Mn5Cr4 (I4/mmm, No. 139) / r2SCAN / energy above hull 30 meV/atom / cohesive energy 3.31 eV/atom / states at Fermi level 0.68 per eV per atom / unenhanced Sommerfeld coefficient 14.49 mJ/(mol K²) / density 6.25 g/cm³
BaTiIr (P4/nmm) / r2SCAN / energy above hull 101 meV/atom / cohesive energy 5.15 eV/atom / states at Fermi level 0.91 per eV per atom / unenhanced Sommerfeld coefficient 6.45 mJ/(mol K²) / density 6.95 g/cm³ / formation energy with spin-orbit coupling -0.528 eV/atom